When a neutral In-on-Zn antisite (site 3 of 3) in Zn12In (C2/m) (26-atom cell, In-rich) is calculated with r2SCAN+SOC (remark: doubtful: it includes the strain energy of another functional's geometry), the energy of formation is 0.28 eV.
When a neutral Co vacancy (next to 11 Co and 1 Ta) in TaCo8 (I4/mmm) (27-atom cell, Ta-rich) is calculated with r2SCAN+rVV10 (remark: doubtful: it includes the strain energy of another functional's geometry), the energy of formation is 1.80 eV.
When a neutral N vacancy in Mo2N (P63/mmc) (N-rich) is calculated with r²SCAN, the energy of formation is 3.10 eV.
When a neutral V-on-Ta antisite (site 1 of 3) in Ta3V4Sn (P4/mmm) (32-atom cell, from the pure elements) is calculated with GGA-PBEsol, the energy of formation is 0.12 eV.
We ran r²SCAN on neutral interstitial Sr in Sr6Mg2N (Fm-3m) (36-atom cell, from the pure elements) and found that its energy of formation is 2.26 eV.
When a neutral Se vacancy in Y6Te3Se2 (C2/m) (33-atom cell, from the pure elements) is calculated with HSE (remark: doubtful: it includes the strain energy of another functional's geometry), the energy of formation is 4.52 eV.
We ran GGA-PBEsol on a neutral Ge vacancy in Ba2NiGe (R3m) (28-atom cell, from the pure elements) and found that its energy of formation is 2.24 eV.
We ran GGA-PBEsol on a neutral Sr vacancy in Sr2InSbO6 (C2/m) (30-atom cell, from the pure elements) and found that its energy of formation is 9.34 eV.